DFT results

orthorhombic ThK5F9 (Cmc2_1, #36) by r²SCAN (remark: without LO-TO splitting) → highest phonon wavenumber at q = 0 (without LO–TO splitting) 464 1/cm
BaLaCuO$_3$ (Cmcm) by r²SCAN → energy offset between the first and second valence bands 0.00 eV
LiMg$_2$RuH$_7$ (P6$_3$/mmc), substitutional Al on the Mg site (Al$_{Mg}$), assuming phase equilibrium with the bulk decomposition products by r2SCAN with HSE06 band edges → E$_{form}$ (E$_F$ at midgap) 1.21 eV
Ni2Cu (P-3m1) by r²SCAN → J$_s$ 0.46 T, spin polarization ratio at the Fermi level -73 %
cubic ZnSe(100) on orthorhombic AgCuS(010) by r2SCAN+rVV10 with HSE06 band edges → valence band step from AgCuS to ZnSe -1.57 eV, conduction band step from AgCuS to ZnSe -0.36 eV
SnCl$_2$·2H$_2$O (P2$_1$/c) by r2SCAN+rVV10 (remark: without LO-TO splitting) → highest phonon wavenumber at q = 0 (without LO–TO splitting) 3631 1/cm
V$_3$MoO$_6$ (R3) by r2SCAN+U → E_above_hull 14 meV/atom, ρ 5.40 g/cc
InAl$_4$N$_2$As$_3$ (R3m), in the InAl$_4$N$_2$P$_3$ lattice by HSE → calculated band-gap energy 0.0 eV
C8H9N3O2Se2 (P-1) by HSE06+D3(BJ) → calculated minimum vertical band gap 3.312 eV, G$_{Hill}$ 5.40 GPa, VRH Young's modulus 14.19 GPa, Poisson's ratio (Voigt–Reuss–Hill average) 0.314
Pb$_4$ZnS$_3$Se$_2$ (R3m), in the Pb$_4$CdS$_3$Se$_2$ lattice by r²SCAN → calculated band-gap energy 0.9 eV
HfVAg (P4/nmm) by PET-OMAD-S (machine-learned potential) → min. optical phonon freq. at Γ (imag. as negative) 60.06 1/cm
bromellite (BeO), biaxial ε$_∥$ = -2%, (10-10) plane by Tersoff (force field) → strain-induced change in total energy 9.900 meV/atom, mean in-plane stress σ$_∥$ (positive = tensile) -11.04 GPa
MnAu$_7$ (Fm-3m) by r²SCAN → density of states at the Fermi energy 0.36 per eV per atom
K$_2$NaPO$_4$ (Pnma) by a symmetry test for piezoelectricity → max. k_t² 0.0 %, maximum longitudinal piezoelectric coefficient d$_{33}$ 0.0 pC/N, absolute value of the piezoelectric charge constant d$_{33}$ along the c axis 0.0 pC/N, maximum longitudinal piezoelectric constant e$_{33}$ 0.00 C/m2, maximum effective transverse piezoelectric coefficient e$_{31}$,f 0.00 C/m2, largest g$_{33}$ over all crystal orientations 0.0 mV m/N
Hf2TiSSe5 (Cm), at 3 GPa by HSE06+D3(BJ) → calculated minimum vertical band gap 0.279 eV
MgAgScTe$_3$ (Cm) by GGA-PBEsol → G$_{Hill}$ 7.16 GPa, VRH Young's modulus 20.31 GPa, Poisson's ratio (Voigt–Reuss–Hill average) 0.418, polycrystalline longitudinal sound velocity 3.285 km/s, aggregate shear-wave velocity V$_S$ 1.235 km/s
NaGaH3BP2O10 (C2/c) by r²SCAN → mean Bader atomic volume of sodium 8.6 Å³, mean Bader atomic volume of gallium 6.7 Å³, mean Bader atomic volume of hydrogen 1.6 Å³, mean Bader atomic volume of boron 1.1 Å³, mean Bader atomic volume of phosphorus 2.7 Å³, mean Bader atomic volume of oxygen 14.5 Å³
BaAg$_2$Au (R3m) by r²SCAN → cell volume per atom 27 Å^3/atom
Rb$_3$CePu$_2$Te$_6$ (C2/m) by r2SCAN+rVV10 → largest sphere-integrated spin magnetisation 4.98 μ_B
CuRhO$_2$ (P6$_3$/mmc) by r²SCAN → average on-site IFC (Cu) 174 N/m, average on-site IFC (Rh) 505 N/m, average on-site IFC (O) 281 N/m
Sr$_2$PtHfO$_6$ (P2$_1$/c) by r²SCAN → second-order elastic constant C$_{11}$ 283 GPa, second-order elastic constant C$_{12}$ 157 GPa, second-order elastic constant C$_{13}$ 115 GPa, second-order elastic constant C$_{22}$ 285 GPa, second-order elastic constant C$_{23}$ 86.5 GPa, second-order elastic constant C$_{33}$ 343 GPa
MnNi$_{15}$Ge$_4$ (P4/mmm) by r²SCAN → ΔH$_f$ -0.2 eV per atom
monoclinic AlNbO$_4$, +3% strain along the [010] axis, no transverse cell relaxation by r²SCAN (remark: without LO-TO splitting) → highest phonon wavenumber at q = 0 (without LO–TO splitting) 919 1/cm
Sc$_2$Ga$_3$ (Fdd2) by r²SCAN → unscreened plasma energy of the conduction electrons 3.20 eV, minimum unscreened ħω_p over polarizations 2.52 eV, lowest bulk plasmon energy 14.45 eV, plasmonic figure of merit −ε′/ε″ at 633 nm 0.15, percentage of solar radiation absorbed by an opaque slab 42 %, T$_{lum}$ (film thickness 10 nm) 26 %